DFT results

* Ba$_{4}$Am$_{3}$O$_{10}$ (space group I4/mmm): r2SCAN magnetic moment per atom 0.88 Bohr magnetons per atom
* Mg$_{5}$Al$_{7}$O$_{16}$ (space group P2/m): r2SCAN magnetic moment per atom 0.04 Bohr magnetons per atom
* La$_{4}$IrGe$_{3}$ (space group Pmm2): r2SCAN magnetic moment per atom 0.10 Bohr magnetons per atom
* BaCuPd$_{2}$F$_{8}$ (space group P-1): r2SCAN+U magnetic moment per atom 0.00 Bohr magnetons per atom
* NiAu$_{2}$F$_{8}$ (space group P2$_{1}$/c): r2SCAN+U magnetic moment per atom 0.00 Bohr magnetons per atom
* BaNpO4 (space group Pbcm): r2SCAN+rVV10 magnetic moment per atom 0.00 Bohr magnetons per atom
* Pd$_{5}$Au$_{2}$ (space group C2/c): r2SCAN magnetic moment per atom 0.18 Bohr magnetons per atom
* AgMnUSe4 (space group Imma): r2SCAN magnetic moment per atom 0.86 Bohr magnetons per atom
* ordered Sc$_{0.75}$Ga$_{0.25}$N (space group Pmn2$_{1}$): r2SCAN magnetic moment per atom 0.00 Bohr magnetons per atom
* NbV$_{2}$Rh$_{3}$ (space group P4/mmm): r2SCAN magnetic moment per atom 0.00 Bohr magnetons per atom
* Pt$_{2}$PdNi$_{4}$ (space group C2/m), spins ferromagnetic: LDA magnetic moment per atom 0.50 Bohr magnetons per atom
* Sc$_{2}$Co$_{3}$Cu (space group R-3m): r2SCAN magnetic moment per atom 0.56 Bohr magnetons per atom
* α-O (space group C2/m), -4.5% biaxial strain in the (100) plane, other dimensions held: HSE06+D3(BJ) magnetic moment per atom 1.00 Bohr magnetons per atom
* MnRhSb (space group F-43m), (110) surface, 6.4 Å film: WC magnetic moment per atom 1.38 Bohr magnetons per atom
* Cs$_{2}$PaNp$_{3}$O$_{12}$ (space group P-1): r2SCAN+U magnetic moment per atom 0.11 Bohr magnetons per atom
* Ba$_{7}$Ir$_{12}$B$_{12}$ (space group R-3m): r2SCAN magnetic moment per atom 0.03 Bohr magnetons per atom